At the r2SCAN level, La2RuRh3 (P63/mmc) shows a volume of the unit cell (Z = 2) of 224.6 Å³.